First-principles data

Crystal; Symmetry; Functional; Result
triclinic Rb2GeBr3Cl2I; P1, no. 1; DFT-PBEsol; "unit-cell volume 567.8 Å³; number of atoms in the cell 18"
corundum-type Ti2O3; -; DFT (r2SCAN); unit-cell volume (hexagonal axes, Z = 6) 309.3 Å³
cubic Cs2SnBr6; Fm-3m, no. 225; PW91; "unit-cell volume 1415 Å³; number of atoms in the cell 36"
sinoite (Si2N2O); -; DFT-PBE; "unit-cell volume 245.6 Å³; number of atoms in the cell 20"
orthorhombic SrCaHgAs2; Cmc2_1, no. 36; DFT-PBEsol; "unit-cell volume 514.4 Å³; number of formula units Z 4"
cubic Rb2AuTlF6; Fm-3m, no. 225; DFT-PBEsol; "unit-cell volume 745.0 Å³; number of formula units Z 4"
FeNi8Cu2; C2/m; DFT-PBEsol; "unit-cell volume (Z = 2) 233.4 Å³; volume per atom 10.61 Å³"
orthorhombic ordered Ba2Sb0.5As0.25P0.25; Amm2, no. 38; DFT-PBE; "unit-cell volume 992.9 Å³; number of atoms in the cell 24; volume per atom 41.37 Å³"
ReB2-type RuB2; P6_3/mmc, no. 194; DFT-PBEsol; "unit-cell volume 52.60 Å³; number of atoms in the cell 6; volume per atom 8.766 Å³"
BiGaO2S; P4mm; DFT (r2SCAN); unit-cell volume (Z = 1) 80.94 Å³
cubic ordered AlAs0.25P0.75; P-43m, no. 215; DFT-PBE; unit-cell volume (8 atoms) 171.9 Å³
KAuCl4; P21/c; DFT-PBEsol; "unit-cell volume 672.6 Å³; number of formula units Z 4; volume per atom 28.03 Å³"
hexagonal TlAgTe; P-6m2, no. 187; DFT (r2SCAN); unit-cell volume (3 atoms) 92.87 Å³
tetragonal HfGeO4; P-4m2, no. 115; MACE-MPA-0 (machine-learned potential); "unit-cell volume (Z = 1) 64.70 Å³; volume per atom 10.78 Å³"
tetragonal ZrCoAs; P4_2/mmc, no. 131; DFT (r2SCAN); "unit-cell volume 102.6 Å³; number of formula units Z 2"
rhombohedral PtAu; R-3m, no. 166; MACE-MPA-0 (machine-learned potential); "unit-cell volume (hexagonal axes, 6 atoms) 100.2 Å³; volume per atom 16.69 Å³"
Ba2ZrTiO6; P4/mmm; SevenNet-l3i5 (machine-learned potential); "unit-cell volume 143.3 Å³; number of atoms in the cell 10"
rhombohedral LaGaH6; R-3m, no. 166; DFT (r2SCAN); "unit-cell volume (hexagonal axes) 226.8 Å³; number of atoms in the cell 24"
cubic MoCd3; Pm-3m, no. 221; DFT-PBE; "unit-cell volume 76.73 Å³; number of formula units Z 1"
tetragonal YSc12In3; P4/mmm, no. 123; DFT (r2SCAN); unit-cell volume (Z = 1) 386.6 Å³
monoclinic ordered Hf0.4Zr0.2Ti0.4N; C2/m, no. 12; DFT-PBEsol; "unit-cell volume 214.8 Å³; number of atoms in the cell 20; volume per atom 10.74 Å³"
defect stannite ZnGa2Se4; -; r2SCAN+rVV10; "unit-cell volume 330.0 Å³; number of formula units Z 2"
orthorhombic Al2STe2; Imm2, no. 44; hybrid DFT (HSE06); "unit-cell volume 296.9 Å³; number of atoms in the cell 10; volume per atom 29.69 Å³"
tetragonal Ca2AuGaO4; P4/mmm, no. 123; MACE-MPA-0 (machine-learned potential); "unit-cell volume 108.2 Å³; number of atoms in the cell 8"